First-principles data

ordered GaSe0.5S0.5 [P63mc, no. 186] | r²SCAN+D3(BJ) | hole conductivity effective mass (directional harmonic mean): 0.404 m_e
IGZO [R3m, no. 160], sheared by +3% between the [11-20] and [1-100] axes | vdW-DF-C09 (remark: doubtful) | hole conductivity effective mass (directional harmonic mean): 1.085 m_e
SrCaMo2O8 [I-4, no. 82] | vdW-DF-C09 | hole conductivity effective mass (directional harmonic mean): 2.314 m_e
NaZn2AlSe4 [P1, no. 1] | GGA-PBEsol | hole conductivity effective mass (directional harmonic mean): 0.534 m_e | energy relative to the I-42m ordering: 23.14 meV/atom
C26H10N4O4 [P-1, no. 2] | r²SCAN+rVV10 (remark: doubtful) | hole conductivity effective mass (directional harmonic mean): 0.823 m_e
ZnGa2SnO6 [R3, no. 146], ε = +3% along [11-20], all other strain components zero | HSE (remark: doubtful) | hole conductivity effective mass (directional harmonic mean): 2.281 m_e
titanium orthosilicate [I41/a, no. 88], under uniaxial strain of +1.5% in the [110] direction | GGA-PBEsol (remark: doubtful) | hole conductivity effective mass (directional harmonic mean): 1.391 m_e
Bi3Sb3S2Te7 [P1], sheet, 1 layer | r²SCAN+D3(BJ) (remark: doubtful) | hole conductivity effective mass (directional harmonic mean): 0.559 m_e
TaCoSi [R-3m] | r²SCAN-L (remark: doubtful: the gap is so narrow that the bands may be inverted) | hole conductivity effective mass (directional harmonic mean): 1.355 m_e
Al4P2AsSb [Pmm2, no. 25] | r²SCAN | hole conductivity effective mass (directional harmonic mean): 0.365 m_e
SrPtWO6 [P312, no. 149] | r²SCAN | hole conductivity effective mass (directional harmonic mean): 1.574 m_e
gallium(II) sulfide [R-3m, no. 166], (10-10) biaxial strain, ε = +2% | r²SCAN+rVV10 | hole conductivity effective mass (directional harmonic mean): 0.597 m_e
Cu2HgBr2I2 [P1, no. 1] | r²SCAN | hole conductivity effective mass (directional harmonic mean): 0.746 m_e
C4H12F2CuN20 [P4nc, no. 104] | rVV10 (remark: doubtful) | hole conductivity effective mass (directional harmonic mean): 7.923 m_e
C11H20N2O3 [P1, no. 1], under an applied pressure of 4 GPa | rVV10 (remark: doubtful) | hole conductivity effective mass (directional harmonic mean): 3.762 m_e
Pb2GeBr6 [R-3m, no. 166] | rev-vdW-DF2 (remark: doubtful) | hole conductivity effective mass (directional harmonic mean): 0.982 m_e
FeC4O4 [Ibam, no. 72], under uniaxial strain of -2% in the [100] direction | r²SCAN+rVV10 | hole conductivity effective mass (directional harmonic mean): 2.759 m_e | energy relative to the unstrained structure: 0.751 meV/atom | tension-positive uniaxial stress: -0.584 GPa
B7As3Sb4 [R3, no. 146] | HSE | hole conductivity effective mass (directional harmonic mean): 0.226 m_e
HfSnPtSe6 [R3, no. 146] | LDA | hole conductivity effective mass (directional harmonic mean): 0.496 m_e
disodium tellurate [I-42m, no. 121] | r²SCAN+D3(BJ)-ATM (remark: doubtful) | hole conductivity effective mass (directional harmonic mean): 7.302 m_e
MgCd5HfO8 [Immm] | r²SCAN | hole conductivity effective mass (directional harmonic mean): 0.840 m_e | highest zone-center phonon frequency of the computed cell: 609.1 cm-1 | Mg6HfO8–Cd6HfO8 mixing energy (Fm-3m endmembers as reference): 26.15 meV/atom
Zn2SO [Pm, no. 6] | r²SCAN | hole conductivity effective mass (directional harmonic mean): 0.511 m_e | highest zone-center phonon frequency of the computed cell: 496.4 cm-1 | ZnO–ZnS mixing energy (R3m endmembers as reference): 78.00 meV/atom
CaLa2Se4 [Fd-3m, no. 227] | GGA-PBEsol (remark: doubtful) | hole conductivity effective mass (directional harmonic mean): 0.925 m_e
Cs2Li2Cd2Te3Se [C2, no. 5] | GGA-PBEsol | hole conductivity effective mass (directional harmonic mean): 0.445 m_e | Hill shear modulus: 12.25 GPa | Young's modulus (Voigt–Reuss–Hill average): 30.77 GPa | highest zone-center phonon frequency of the computed cell: 304.3 cm-1 | CsLiCdTe2–CsLiCdSe2 mixing energy (I-4m2 endmembers as reference): 6.502 meV/atom | ν (Hill average): 0.255
CsAuSe2 [P4/mbm, no. 127], under an applied pressure of 1 GPa | AK13 (remark: doubtful) | hole conductivity effective mass (directional harmonic mean): 1.480 m_e
Na3Mn2BiO6 [C2] | r²SCAN (remark: doubtful) | hole conductivity effective mass (directional harmonic mean): 1.927 m_e
C12H14Cl2N2O8 [P-1, no. 2] | LDA (remark: doubtful) | hole conductivity effective mass (directional harmonic mean): 5.787 m_e
C2H4N2O2 [P21/c, no. 14], under an applied pressure of 3 GPa | HLE17 (remark: doubtful) | hole conductivity effective mass (directional harmonic mean): 3.115 m_e
Y2SnTe4 [C2/m, no. 12] | TASK | hole conductivity effective mass (directional harmonic mean): 0.481 m_e
LaF3 [P63/mmc] | r²SCAN | hole conductivity effective mass (directional harmonic mean): 1.301 m_e
Tl3ErV2O8 [P-3m1, no. 164] | r²SCAN (remark: doubtful) | hole conductivity effective mass (directional harmonic mean): 1.139 m_e
B2NP [P-4m2, no. 115] | mBEEF | hole conductivity effective mass (directional harmonic mean): 0.318 m_e